DFT results

[r2SCAN] RbCoRhS₃ (space group P2₁/m): electron band mass = 4.70 m_e